Ca2Fe2O5 in P-3m1 was studied in HSE06, where its unit-cell volume (Z = 1) equals 114.5 Å³ and its volume per atom equals 12.72 Å³. AlGa₃O₆ in R3 was studied in MACE-MPA-0 (machine-learned potential), where its unit cell volume (hexagonal axes) equals 289.0 Å³ and its number of formula units Z equals 3. Within r²SCAN+rVV10, Ba₂Sc₂Ge₂O in I4/mmm is found to have a volume of the conventional unit cell of 342.3 Å³ and a number of atoms in the cell of 14. Within r2SCAN, Cs₂AgVSe₂S₂ in Fdd2 is found to have a cell volume V of 2122 Å³, a number of formula units Z of 8 and a volume per atom of 33.15 Å³. SnO₂ in P6₂22 was studied in PBE, where its conventional cell volume (9 atoms) equals 209.0 Å³. CaMg₅AlIn in C2/c was studied in HISS, where its cell volume V (Z = 4) equals 763.3 Å³. Within PBEsol, RePd₅Pb in P4/mmm is found to have a unit cell volume (Z = 1) of 118.1 Å³. Within PBE0, Na₃VB₆O₁₃ in P2₁2₁2₁ (remark: it relaxed far from the starting structure) is found to have a unit-cell volume of 1001 Å³ and a number of formula units Z of 4. Ca2Pt2Si in Fdd2 was studied in r2SCAN, where its volume of the conventional unit cell equals 837.2 Å³ and its number of atoms in the cell equals 40. B2 AuZn was studied in PBEsol, where its volume of the conventional unit cell (Z = 1) equals 30.78 Å³. Ca4Mg4SnGe3 in I4mm was studied in r²SCAN+SOC, where its volume of the unit cell equals 590.1 Å³ and its number of atoms in the cell equals 24. Sn₃PbSi in R3m was studied in HSE06, where its volume of the unit cell (hexagonal axes, 30 atoms) equals 988.3 Å³. NiAu₃₁Tl₁₅PbSb₂As₂P₂₈ in Pm was studied in LDA, where its unit cell volume (Z = 1) equals 1646 Å³. K₂CrO₂ in P3̄m1 was studied in PBEsol+U, where its unit cell volume equals 95.04 Å³ and its number of atoms in the cell equals 5. NaTl₂LuF₆ in I4/m was studied in HSE06, where its unit cell volume equals 349.4 Å³ and its number of atoms in the cell equals 20. Within r²SCAN+D3(BJ)-ATM+SOC, RhCu₅Al₆ in Cmmm is found to have a volume of the unit cell of 307.5 Å³ and a number of formula units Z of 2. Within r²SCAN+U, Ni₂ScRuO₆ in R3 is found to have a unit cell volume (hexagonal axes, Z = 3) of 314.4 Å³. Within r2SCAN, KLiSnS₂ in C2/m is found to have a conventional cell volume of 535.5 Å³, a number of formula units Z of 4 and a volume per atom of 26.78 Å³. Bi2MnTe4 in R-3m was studied in r2SCAN, where its cell volume V (hexagonal axes, 21 atoms) equals 696.4 Å³ and its volume per atom equals 33.16 Å³. Within PBEsol, Ta₃NiSi₄ in Pm is found to have a conventional cell volume (8 atoms) of 115.0 Å³. Within SevenNet-0 (machine-learned potential), ordered Hf₀.₅Ti₀.₅O₂ in Pc is found to have a cell volume of 141.7 Å³, a number of atoms in the cell of 12 and a volume per atom of 11.81 Å³. Mg₇Nb in Fm3̄m was studied in PBE, where its unit cell volume (32 atoms) equals 678.5 Å³. Sr₂FeCrO₅ in P6̄m2 was studied in r²SCAN+U, where its unit cell volume (Z = 2) equals 270.0 Å³ and its volume per atom equals 15.00 Å³. CuFePtNi3 in P4mm was studied in MACE-MPA-0 (machine-learned potential), where its volume of the unit cell equals 73.34 Å³, its number of formula units Z equals 1 and its volume per atom equals 12.22 Å³.